| crystal | symmetry | system | functional | result |
|---|---|---|---|---|
| MgNiPt2O6 | R3 | temperature: 300 | Boltzmann equation in r2SCAN+U | mean width of the phonons, as a share of their frequency, at 300 K by the Boltzmann equation in r2SCAN+U 0.60 %; share of the lattice thermal conductivity that is tunnelling between modes at 300 K by the Boltzmann equation in r2SCAN+U 0.39 % |
| rhombohedral Mg4O5V | R-3m | temperature: 300 | Boltzmann equation in r2SCAN+U | mean width of the phonons, as a share of their frequency, at 300 K by the Boltzmann equation in r2SCAN+U 0.65 % |
| FeSc(BO3)2 | R-3 | temperature: 300, grain: 20 | Boltzmann equation in r2SCAN+U | mean width of the phonons, as a share of their frequency, at 300 K by the Boltzmann equation in r2SCAN+U 1.10 %; share of the lattice thermal conductivity that is tunnelling between modes at 300 K by the Boltzmann equation in r2SCAN+U 2.00 % |